| compound | space group | functional | magnitude of the largest Mn magnetic moment within atomic spheres [Bohr magnetons] | magnitude of the largest Ag magnetic moment within atomic spheres [Bohr magnetons] |
|---|---|---|---|---|
| Ag5MnCl8 | I-4 | HSE | 4.46 | 0.11 |